r2SCAN meta-GGA predicts that Lu11Ge10 in I4/mmm has a mean interband contribution to Im ε between 800 and 2500 nm of 26.8, a volume-normalized absorption cross-section of a small spherical particle in water, averaged over λ = 700–1350 nm of 4.3 μm² per μm³ and a volume-normalized absorption cross-section of a small spherical particle in water, averaged over λ = 400–700 nm of 12.1 μm² per μm³. r2SCAN meta-GGA predicts that Cu3Au-type ZrIr3 has a mean interband contribution to Im ε between 800 and 2500 nm of 36.9, a volume-normalized absorption cross-section of a small spherical particle in water, averaged over λ = 700–1350 nm of 4.8 μm² per μm³ and a volume-normalized absorption cross-section of a small spherical particle in water, averaged over λ = 400–700 nm of 9.7 μm² per μm³.